## Y2Cu12MgO16 (Fm-3)
r²SCAN+U results
bulk elastic modulus: 166 GPa

## Ca2Pd3Sb2 (C2/m)
DFT (r2SCAN) results
intraband plasma frequency: 3.67 eV
rms Fermi velocity ⟨v_F²⟩^(1/2): 5.16 ×10⁵ m/s
λ × ρ0: 20.8 ×10⁻¹⁶ Ω m²
smallest principal plasma frequency: 2.31 eV
maximum Drude plasma frequency: 4.72 eV
best-axis ρλ: 14.1 ×10⁻¹⁶ Ω m²